## ScAl4P3Se3 (Pmm2)
PBEsol results
cell volume per atom: 23.4 Å3/atom

## orthorhombic W3RhP2 (Pmmn)
r2SCAN+rVV10 results
net magnetic moment μ: 0.00 μB per atom

## CoNi3Fe4 (R3m)
r2SCAN results
density ρ: 8.433 g cm⁻³
mean nearest-neighbour distance: 2.494 Å
unit cell dimension a: 2.519 Å
c: 49.26 Å
Fe-site bond length averaged over the 12 nearest neighbours: 2.523 Å

## amorphous Al80Mg14Zr6 oxide
r2SCAN+rVV10 results
remark: a learned potential made the glass
amorphous limit of thermal conductivity (Cahill–Pohl) at 300 K: 1.4 W m-1 K-1
Cahill–Pohl κ_min in the high-temperature limit: 1.8 W m-1 K-1
longitudinal sound speed c_L: 7.52 km s⁻¹
S-wave velocity: 4.10 km s⁻¹